Within HSE, calcite-type InBO3 (R-3c) is found to have a computed direct band gap of 5.21 eV, a ρ of 5.50 g/cm³ and an energy above the lowest-energy combination of other phases of -86 meV/atom.
SnSiO4 (Cmmm) (-1% isotropic strain within the (001) plane) was studied in GW (G0W0 from PBE), where its computed smallest direct gap equals 4.388 eV.
Ba3CoN3 (P63/m) was studied in GGA-PBEsol, where its atomic volume equals 21.1 Å³/atom.
Ba2Ni2Br (P-6m2) was studied in r²SCAN, where its ρ equals 5.53 g/cm³, its energy above the lowest-energy combination of other phases equals 6 meV/atom, its cohesive energy equals 3.71 eV/atom and its DOS at the Fermi level equals 0.27 per eV per atom.
Within a fit to the RPA's screening (on r2SCAN's bands), cotunnite (PbCl2) (Pnma) is found to have a range-separation parameter μ of 1.25 Å⁻¹.
Nb2Hf2C3 (I4/mmm) was studied in r²SCAN, where its lowest optical phonon frequency at Γ (imaginary shown as negative) equals 154.7 cm-1.
Within r²SCAN, SmAu2Ge2 (I4/mmm) is found to have an enthalpy of formation of -0.56 eV/atom.
wurtzite AlN (P63mc) (+3% uniaxial deformation along [11-20], cell otherwise fixed) was studied in GGA-PBEsol, where its directionally averaged hole effective mass (harmonic mean) equals 0.633 m₀, its elastic strain energy equals 10.55 meV/atom and its uniaxial stress (tension positive) equals 10.62 GPa.
Rb3KPd2O4 (C2) was studied in r²SCAN, where its atomic volume equals 17.5 Å³/atom.
Within r2SCAN+rVV10, ThCr2Si2-type SrPd2Sb2 (I4/mmm) is found to have an enthalpy of formation of -0.81 eV/atom.
Within WC, a neutral La vacancy in LaScH4 (R-3m) (simulation box of 24 atoms) is found to have a mean density of states in a window of roughly ±0.4 eV centred on E_F of 0.311 states/eV per atom.
Within r2SCAN, of the electrons alone, at long wavelengths, CsPbClF2 (Cm) is found to have a birefringence of 0.185 and a refractive index of 1.729.
SiGe (Pmma) (-1.5% biaxial strain in the (001) plane, other dimensions held) was studied in r²SCAN, where its elastic strain energy equals 6.580 meV/atom and its average in-plane normal stress (+ tensile, − compressive) equals -3.235 GPa.
Within PET-OMAD-S (machine-learned potential), Cu3Au-type NaPb3 is found to have a G_Hill of 13.39 GPa, a modulus of elasticity (Hill average) of 35.47 GPa, an elastic stiffness constant C11 of 45.71 GPa, an elastic stiffness constant C12 of 27.59 GPa, an elastic stiffness constant C44 of 17.40 GPa and a Hill-averaged Poisson ratio of 0.324.
MgAu2O4 (I41/a) was studied in r²SCAN, where its net spin moment equals 0.00 μB/atom.
Within r2SCAN+rVV10, Ba3Ta2S8 (P2/m) is found to have an enthalpy of formation of -1.83 eV/atom.